Calculated properties

LaY₂B₆ (R-3m, rhombohedral), under biaxial strain of +2% in the (0001) plane | PET-OMat-S (machine-learned potential) | atomic volume 13.1 Å³ per atom
La₃ThV₄O₁₂ (Pm, monoclinic) | DFT-r2SCAN | bulk modulus B0 174 GPa
La₂MnTiS₆ (P2₁/c, monoclinic) | DFT-r2SCAN | rms vibrational amplitude of Ti in the a direction at 298 K 0.109 Å | root mean square displacement (RMSD) of Ti along the crystallographic b axis at 298 K 0.114 Å | rms thermal displacement of Ti atoms parallel to c at 298 K 0.101 Å | rms vibrational amplitude of S in the a direction at 298 K 0.103 Å | root mean square displacement (RMSD) of S along the crystallographic b axis at 298 K 0.095 Å | rms thermal displacement of S atoms parallel to c at 298 K 0.096 Å
NiCu11Ge3Sb (P21/m), (001) surface | DFT-r2SCAN | non-dissociative H₂ adsorption energy with the r2SCAN functional -0.29 eV
CsCaIBr₂ (I4/mcm, tetragonal) | r2SCAN+rVV10 | mean net atomic charge of Cs from Bader analysis 0.85 e | mean net atomic charge of Ca from Bader analysis 1.55 e | mean net atomic charge of I from Bader analysis -0.78 e | mean net atomic charge of Br from Bader analysis -0.81 e
C₁₅H₁₄BrN₂O₃V (Pc, monoclinic) | r2SCAN+rVV10 | E_f -0.27 eV atom⁻¹
Fr₄NpF₁₀ (I4/m, tetragonal) | r2SCAN shifted to the HSE06 gap | refractive index perpendicular to the c axis at 589 nm 1.50 | refractive index nc at 589 nm 1.37
Rb₃Cd₂MnBr₉ (P-3m1, trigonal) | r2SCAN+U+rVV10 | E_hull 42 meV/atom | density 4.38 g/cm3